Computed values

| formula | symmetry | theory | result |
|---|---|---|---|
| Sc5MgIn2 | No. 123 | r²SCAN | cell volume V 183.3 Å³; number of formula units Z 1 |
| La3Au2Zn | No. 123 | GGA-PBEsol | cell volume V (6 atoms) 152.7 Å³; volume per atom 25.45 Å³ |
| KMgBi | No. 129 | r²SCAN | cell volume V 201.9 Å³; number of formula units Z 2; volume per atom 33.65 Å³ |
| CoAgAl | P3m1 | GGA-PBE | cell volume V 43.56 Å³; number of atoms in the cell 3; volume per atom 14.52 Å³ |
| ReO3-type CaHfF6 | - | SevenNet-l3i5+D3(BJ) (machine-learned potential) | cell volume V (Z = 4) 618.3 Å³; volume per atom 19.32 Å³ |
| ScAu2Si2 | No. 139 | vdW-DF-C09 | cell volume V (Z = 2) 175.9 Å³ |
| VW | No. 227 | r²SCAN | cell volume V (Z = 8) 233.1 Å³; volume per atom 14.57 Å³ |
| K2YTe2F | No. 65 | PET-MAD-S 1.6 (machine-learned potential) | cell volume V 374.8 Å³; number of atoms in the cell 12 |
| Ba4CoS5 | No. 14 | r²SCAN | cell volume V (Z = 8) 2378 Å³ |
| ZnNiP | No. 216 | PET-OMat-S (machine-learned potential) | cell volume V (12 atoms) 167.7 Å³ |
| Mg2SeTe | R3m | r²SCAN | cell volume V (hexagonal axes) 357.4 Å³; number of formula units Z 3 |
| Y2ScAlN4 | No. 65 | GGA-PBEsol | cell volume V 198.5 Å³; number of formula units Z 2 |
| wurtzite ZnS | P63mc | PBEsol+D3(BJ) | cell volume V 74.94 Å³; number of atoms in the cell 4; volume per atom 18.74 Å³ |
| Ti3VO8 | No. 71 | r²SCAN | cell volume V (Z = 2) 247.0 Å³ |
| MgGeN2 | No. 156 | PET-OMat-S+D3(BJ) (machine-learned potential) | cell volume V (Z = 1) 48.01 Å³ |
| NiSnAs2 | No. 160 | PET-OMAD-S (machine-learned potential) | cell volume V (hexagonal axes, Z = 3) 268.1 Å³ |